{"formula": "GaGe3C3N", "sg": "Pm", "xc": "r2SCAN", "volume [Å³/atom]": 12}
{"formula": "K2TlVSe4", "sg": "I-42m", "xc": "r2SCAN+rVV10", "field gradient Vzz (V) [×10²¹ V/m²]": -2.88, "field gradient's asymmetry (V)": 0.00, "quadrupole coupling size (V) [MHz]": 3.62, "highest NQR line (V) [MHz]": 0.777, "field gradient Vzz (Se) [×10²¹ V/m²]": 7.03, "field gradient's asymmetry (Se)": 0.57}
{"formula": "Cs2MoOF5", "sg": "I4mm", "case": "-3.6% biaxial strain in the (001) plane, other dimensions held", "xc": "LDA", "net magnetic moment [μB/atom]": 0.1}
{"formula": "CaPd3O4", "sg": "Pm-3n", "xc": "r2SCAN", "density [g/cm³]": 7.35, "energy above competing phases [meV/atom]": -103, "cohesive energy [eV/atom]": 4.56, "states at Fermi level [per eV per atom]": 0.13}
{"formula": "Fm-3m NbN(100) on P42/mnm SnO2(100)", "xc": "r2SCAN+rVV10", "shortest distance across [Å]": 1.86, "interface dipole [eV]": -2.97}
{"formula": "MgZrIn6", "sg": "P4/mmm", "xc": "r2SCAN", "formation energy [eV/atom]": -0.2}
{"formula": "BaHfSi3O9", "sg": "P-6c2", "case": "Si on Hf's site", "xc": "r2SCAN with HSE06 band edges", "unpaired electrons (charge +1)": 1, "unpaired electrons (charge 0)": 0.00}
{"formula": "Cr2Fe5", "sg": "I4/mmm", "xc": "v2-sregTM", "net magnetic moment [μB/atom]": 1.6}
{"formula": "SrAg2Sb2", "sg": "I4/mmm", "xc": "r2SCAN+rVV10", "permittivity at 633 nm (ε1)": 0.93, "permittivity at 633 nm (ε2)": 10}
{"formula": "thallium selenoiodide", "sg": "P4/mnc", "xc": "vdW-DF-cx", "formation energy [eV/atom]": -0.5, "experiment": "formation enthalpy = -609.7 kJ/mol (298 K, EMF)"}
{"formula": "In2Ga2AlAs5", "sg": "Imm2", "xc": "r2SCAN", "highest zone-centre vibration of the computed cell [cm⁻¹]": 347.0}
{"formula": "TiTa3Ge2C2", "sg": "P3m1", "xc": "r2SCAN", "states at the Fermi level [per eV per atom]": 0.45}
{"formula": "CuInNpSe3", "sg": "Cmcm", "xc": "r2SCAN+rVV10", "field gradient Vzz (Cu) [×10²¹ V/m²]": 0.42, "field gradient's asymmetry (Cu)": 0.20, "quadrupole coupling size (Cu) [MHz]": 2.25, "highest NQR line (Cu) [MHz]": 1.13, "field gradient Vzz (In) [×10²¹ V/m²]": 1.61, "field gradient's asymmetry (In)": 0.57}
{"formula": "Ca3AsN", "sg": "Pnma", "xc": "r2SCAN", "Frohlich coupling (hole)": 1.2, "Frohlich coupling (electron)": 1.2}
{"formula": "TiFePd4", "sg": "Cmmm", "xc": "r2SCAN", "resistivity times mean free path along worst axis [×10⁻¹⁶ Ω m²]": 19.9, "spin polarisation of current [%]": -12}
{"formula": "Sc2TiCo2", "sg": "Immm", "xc": "r2SCAN", "resistivity times mean free path along worst axis [×10⁻¹⁶ Ω m²]": 53.5}
{"formula": "Mg3Ni2Cu", "sg": "Cmmm", "xc": "PBEsol", "lowest optical phonon at the zone centre (negative if imaginary) [cm⁻¹]": 32.49}
{"formula": "antimonselite (antimony selenide)", "case": "H_i", "xc": "r2SCAN+rVV10 with HSE06 band edges", "transition level above valence band (+1/-1) [eV]": 0.92, "transition level below conduction band (+1/-1) [eV]": 0.48}
{"formula": "Ba4P2O", "sg": "Cmce", "case": "hole carriers", "xc": "HSE06 with spin–orbit coupling", "highest power factor over relaxation time (300 K) [×10¹⁰ W/(m K² s)]": 13}
{"formula": "YPd2Al3", "sg": "P6/mmm", "xc": "LDA (VWN)", "density of states within about 0.2 eV of the Fermi level [states/eV per atom]": 0.427}
{"formula": "ScAsO3", "sg": "R3m", "xc": "r2SCAN", "rms displacement along one axis at 298 K (Sc) [Å]": 0.082, "rms displacement along one axis at 298 K (As) [Å]": 0.092, "rms displacement along one axis at 298 K (O) [Å]": 0.103}
{"formula": "Sc4Ni3Ir", "sg": "Pmmm", "xc": "r2SCAN", "permittivity at 633 nm (ε1)": -2.2, "permittivity at 633 nm (ε2)": 7.8}
{"formula": "MnFe3", "sg": "Fm-3m", "xc": "r2SCAN", "wavelength (dip in reflectance) [nm]": 450, "reflectance (dip in reflectance) [%]": 43}
{"formula": "BaAg2SnSeS3", "sg": "P1", "xc": "r2SCAN+rVV10 and r2SCAN", "remark": "signs depend on the cell's orientation", "piezoelectric stress coefficient (e11) [C/m²]": 0.22, "piezoelectric stress coefficient (e12) [C/m²]": -0.01, "piezoelectric stress coefficient (e13) [C/m²]": 0.01, "piezoelectric stress coefficient (e14) [C/m²]": 0.00, "piezoelectric stress coefficient (e15) [C/m²]": 0.01, "piezoelectric stress coefficient (e16) [C/m²]": -0.04}
{"formula": "(1 0 0) CuP3O9 surface", "sg": "P212121", "xc": "r2SCAN+U", "remark": "perhaps lowered by a distortion", "surface energy [J/m2]": 0.6}
{"formula": "Pd8AuSi2", "sg": "Immm", "xc": "r2SCAN", "reflectance (450 nm) [%]": 55, "reflectance (550 nm) [%]": 61, "reflectance (633 nm) [%]": 65, "reflectance (650 nm) [%]": 65}
{"formula": "LaSnF7", "sg": "P21", "xc": "r2SCAN", "electron mass (at 11° from [10−1]) [m_e]": 0.88, "electron mass (along b) [m_e]": 0.99, "electron mass (at 6° from [101]) [m_e]": 1.1}
{"formula": "Li7Ag32InO2F38", "sg": "P-4", "case": "spin-unpolarized", "xc": "r2SCAN", "density [g/cm³]": 7.00, "cohesive energy [eV/atom]": 3.29}
{"formula": "K3Ac2PuS6", "sg": "C2/m", "xc": "HSE06", "calculated band gap [eV]": 2.8}
{"formula": "YHfF7", "sg": "P21", "case": "gap: own, wavelength: 589, thickness: 500", "xc": "r2SCAN with independent particles and r2SCAN0's gap", "spread of the onset of absorption between polarisations [eV]": 0.23, "absorption coefficient at 589 nm [per μm]": 0.00, "limiting solar efficiency of a film 500 nm thick [%]": 0.0, "electronic permittivity by independent particles": 2.07, "Abbe number": 114.9}
{"formula": "Ca2TaN3", "sg": "Cmc21", "xc": "r2SCAN", "calculated least direct gap with spin-orbit coupling [eV]": 3.31}
{"formula": "MnFeV4O12", "sg": "C2", "xc": "r2SCAN+U", "magnetisation [T]": 0.42}